Simulation summary

Compound, Symmetry, Functional, Remark, Result
CuSnO2, "Imma, no. 74", r2SCAN+D3(BJ), not the ground state, unit-cell volume 264.2 Å³; number of atoms in the cell 16
Ti3FeAl4, "P4/mmm, no. 123", r2SCAN meta-GGA, -, volume of the conventional unit cell (Z = 1) 119.3 Å³
Bi2O3F, "Amm2, no. 38", r2SCAN+rVV10, -, conventional cell volume 197.6 Å³; number of formula units Z 2; volume per atom 16.47 Å³
Ni2ZnGa, Fm-3m, r2SCAN meta-GGA, -, volume of the conventional unit cell 187.7 Å³; number of atoms in the cell 16
Ba3SrZn8Al2Sn6, Fmm2, DFT (PBEsol), -, cell volume V 1878 Å³; number of formula units Z 4
zirconium(IV) oxide, "Pbcn, no. 60", SevenNet-l3i5 (machine-learned potential), -, conventional cell volume 155.3 Å³; number of formula units Z 4; volume per atom 12.94 Å³
Cd4BeS5, "I-4m2, no. 119", r2SCAN meta-GGA, -, volume of the unit cell 457.3 Å³; number of formula units Z 2
Ca3IrSn3, "C2/m, no. 12", PET-MAD-S 1.6 (machine-learned potential), -, volume of the unit cell (Z = 4) 751.6 Å³; volume per atom 26.84 Å³